r2SCAN with HSE06 band edges gives Hf replacing Sc (Hf(Sc)) in monoclinic SrSc2F8 (C2/m) (remark: further charges may be stable) a number of unpaired electrons (q = +1) of 0.00 and a number of unpaired electrons (q = 0) of 1.

r2SCAN with HSE06 band edges predicts that Mg on In's site in corundum-type In2O3 (R-3c) (remark: further charges may be stable) has a number of unpaired electrons (q = 0) of 1 and a number of unpaired electrons (q = -1) of 0.00.

r2SCAN with HSE06 band edges predicts that In on Cd's site in Cu2CdSiSe4 (Pmn21) has a number of unpaired electrons (q = +1) of 0.00, a number of unpaired electrons (q = 0) of 1 and a number of unpaired electrons (q = -1) of 0.00.

r2SCAN with HSE06 band edges predicts that Ge replacing P (Ge(P)) in orthorhombic cadmium diphosphide (CdP2) (Pna21) (crystallographic site 4a located at 0.12, 0.44, 0.35) has a number of unpaired electrons (q = +1) of 0.00, a number of unpaired electrons (q = 0) of 1 and a number of unpaired electrons (q = -1) of 0.00.

r2SCAN with HSE06 band edges predicts that Co replacing In (Co(In)) in orthorhombic lanthanum indate (Pnma) has a number of unpaired electrons (q = +3) of 3, a number of unpaired electrons (q = +2) of 2, a number of unpaired electrons (q = +1) of 1, a number of unpaired electrons (q = 0) of 0.00 and a number of unpaired electrons (q = -1) of 3.

r2SCAN with HSE06 band edges gives Li on Zn's site in ZnTi(BO3)2 (P21/c) (remark: further charges may be stable) a number of unpaired electrons (q = 0) of 1 and a number of unpaired electrons (q = -1) of 0.00.